DFT results

1. tetragonal IrRbGe (P4/nmm): DFT (r2SCAN) total magnetic moment 0.00 μB per formula unit
2. SnVO4 (Cmmm): DFT (r2SCAN) total spin moment per formula unit 1.00 μB
3. rhombohedral WZnMg2O6 (R3): DFT (r2SCAN) magnetic moment 0.00 μB/formula unit
4. tetragonal VBa2O4 (I4/mmm): DFT (r2SCAN) total magnetic moment 0.00 μB per formula unit
5. tetragonal Al2Pt2Co2MnTi (P-4m2): DFT (r2SCAN) total spin moment 7.00 μB/formula unit
6. rhombohedral Cu4Fe10MnGe5 (R-3m): DFT (PBE) (remark: another spin order may be lower) total magnetic moment 19.66 μB per formula unit
7. monoclinic Mn2TiCa2O8 (C2/m): hybrid DFT (HSE06) (remark: another spin order may be lower) net moment per formula unit 6.00 μB
8. orthorhombic ZrSi6 (Pmma): DFT (r2SCAN) total spin moment 0.00 μB/formula unit
9. orthorhombic NpCaSr2N4 (Fmm2): DFT (r2SCAN) net magnetic moment 0.00 μB per formula unit
10. Cu3AlS4 (I-42m): r2SCAN+rVV10 total magnetic moment 0.00 μB/formula unit
11. tetragonal Be3Cu (I4/mmm): DFT (r2SCAN) magnetic moment 0.00 μB per formula unit
12. tetragonal VCdO2S (P4/mmm): DFT (PBE) (remark: another spin order may be lower) total magnetic moment 0.83 μB/formula unit
13. rhombohedral InMgTeI (R3m): r2SCAN+rVV10 net moment 0.00 μB/formula unit
14. triclinic Al2LiSiBr11 (P1): DFT (r2SCAN) magnetic moment 0.00 μB per formula unit
15. trigonal RhLiTe2 (P-3m1): r2SCAN+rVV10 net magnetic moment 0.00 μB per formula unit
16. monoclinic CrFe3AgSe5 (Cm): DFT (r2SCAN) magnetic moment 0.00 μB per formula unit
17. AgPH2S (P41): DFT (r2SCAN) total spin moment 0.00 μB per formula unit
18. monoclinic Mo2NbHf2C4 (C2/m): DFT (PBEsol) total magnetic moment 0.00 μB/formula unit
19. orthorhombic Al2CoTeO8 (Cmmm): HSE12s (remark: other calculations of this phase find no net moment) magnetic moment 1.00 μB per formula unit
20. Cu2MnSiSe2Te2 (Fmm2): PBEsol+SOC (remark: another spin order may be lower) magnetic moment 5.00 μB/formula unit
21. orthorhombic Mn2KH7 (Cmmm): TM (remark: another spin order may be lower) magnetic moment 6.49 μB/formula unit
22. La3Tm (Pm-3m): DFT (r2SCAN) (remark: 4f moments left out) total magnetic moment per formula unit 0.00 μB
23. orthorhombic CoFe3 (Cmmm): DFT (PBEsol) magnetic moment 9.16 μB per formula unit
24. tetragonal AlAg5Co (I4mm): GAM (remark: another spin order may be lower) magnetic moment per formula unit 1.84 μB